DFT results

CuAsS2 (Pnma)
functional: r2SCAN meta-GGA
average volume per atom: 20 A^3/atom

Cs₃CePm₂S₆ (C2/m)
functional: HSE06 hybrid DFT
remark: 4f levels left out
calculated minimum vertical gap between the valence and conduction bands: 2.75 eV

La₂OTe₂ (Ibam), at 600 K
functional: r²SCAN+rVV10
3rd-order/2nd-order force ratio in percent for thermal displacements with classical statistics: 23
percentage of the inverse lifetime of heat-carrying phonons due to four-phonon collisions: 13
100 × κC/(κP + κC): 17

SrTi₂Nb₂O₆ (P4/mmm)
functional: r²SCAN+U
mean Bader basin volume V_Bader of Sr: 16.5 Å3
mean Bader basin volume V_Bader of Ti: 8.1 Å3
mean Bader basin volume V_Bader of Nb: 13.9 Å3
mean Bader basin volume V_Bader of O: 12.3 Å3

CaMn₂ZrO₆ (R3)
functional: r²SCAN+U
in-plane electron effective mass m*ab: 2.1 m0
electron m* (∥ c): 1.9 m0

Zr₉Mo₄Ni (P6₃/mmc)
functional: r2SCAN meta-GGA
Drude plasma energy ħΩ_p: 1.91 eV
rms electron group velocity at EF: 1.72 ×10⁵ m/s
resistivity–mean free path product (ρλ): 26.3 ×10⁻¹⁶ Ω m²
plasma frequency along the direction where it is lowest: 1.79 eV
ħω_p (max): 2.13 eV
resistivity–mean free path product along the best axis: 22.0 ×10⁻¹⁶ Ω m²

Th2Ni2Te (C2/m)
functional: r2SCAN meta-GGA
absolute value of eQV_zz/h at the nickel nucleus: 32.2 MHz
highest Ni NQR frequency: 18.0 MHz
zz component of the Te electric-field-gradient tensor in its principal axis system: 4.62 ×10²¹ V/m²
asymmetry parameter of the electric field gradient at Te: 0.89

YGe(001) [Cmcm]/SiO₂(100) [I-42d]
functional: r²SCAN+rVV10
minimum interfacial distance: 2.16 Å